Simulation summary

r²SCAN run on monoclinic BaIn2SeTe3 (space group C2, #5) finished: effective mass of electrons = 0.30 mₑ
r2SCAN+rVV10 run on monoclinic Ba2Mg2P3 (space group C2/m, #12) finished: effective mass of electrons = 0.63 mₑ
HSE06 run on triclinic BrCl3Cu2KTl (space group P1, #1) (remark: doubtful) finished: effective mass of electrons = 0.89 mₑ
r²SCAN run on trigonal AsBaBiO6 (space group P312, #149) finished: effective mass of electrons = 0.55 mₑ
r²SCAN run on orthorhombic BeInO4P (space group Pna2_1, #33) finished: effective mass of electrons = 0.89 mₑ
OFR2 run on trigonal K2La2SSe3 (space group P3m1, #156) finished: effective mass of electrons = 0.70 mₑ
r2SCAN+rVV10 run on orthorhombic C2H6MgO6 (space group Pbca, #61) finished: effective mass of electrons = 4.50 mₑ
r2SCAN+rVV10 run on PtHI (space group Ama2) finished: effective mass of electrons = 1.20 mₑ
r2SCAN+rVV10 run on orthorhombic Au2PRbS4 (space group I222, #23) finished: effective mass of electrons = 0.61 mₑ
r²SCAN run on tetragonal GeHgLi2O4 (space group I-42m, #121) finished: effective mass of electrons = 0.32 mₑ
r2SCAN+U run on trigonal CdCrF6K (space group P-31c, #163) finished: effective mass of electrons = 1.70 mₑ
r2SCAN+rVV10 run on LiUI6 (space group C2) finished: effective mass of electrons = 11.00 mₑ